DFT results

formula & space group & theory & result \\
\hline
Sr₄SbAs & Cmcm & r2SCAN+SOC & unit cell volume 850.4 Å³; number of atoms in the cell 24 \\
ZrIrSi & Pnma & MACE-MPA-0 (machine-learned potential) & volume of the conventional unit cell (12 atoms) 196.3 Å³; volume per atom 16.36 Å³ \\
NaRhSe₂ & R-3m & TM & volume of the conventional unit cell (hexagonal axes) 240.5 Å³; number of atoms in the cell 12 \\
indium(I) sulfide & P-3m1 & SCAN+rVV10 & unit cell volume 75.25 Å³; number of formula units Z 1 \\
tungsten mononitride & P6₃/mmc & GGA-PBEsol & unit-cell volume (4 atoms) 39.69 Å³ \\
yttrium francisite (YCu₃O₂(SeO₃)₂Cl) & - & r²SCAN & volume of the unit cell (Z = 2) 415.8 Å³ \\
silver antimony sulfide & C2/c & r2SCAN+rVV10 & volume of the conventional unit cell (16 atoms) 347.8 Å³; volume per atom 21.74 Å³ \\
Sr₃Mg₂Li₂As₄ & P-3m1 & GGA-PBEsol & cell volume V (11 atoms) 261.8 Å³; volume per atom 23.80 Å³ \\
CoIr₃Sb₄S₄ & R3 & MS-PBEl & unit-cell volume (hexagonal axes) 646.6 Å³; number of atoms in the cell 36 \\
Tl2HfO3 & P21/m & r²SCAN & unit cell volume (12 atoms) 250.8 Å³ \\
Fe7Ge4 & Cmcm & r²SCAN & unit cell volume (44 atoms) 566.7 Å³ \\
Al3PNSb & P3m1 & GGA-PBE & volume of the conventional unit cell (Z = 1) 116.6 Å³ \\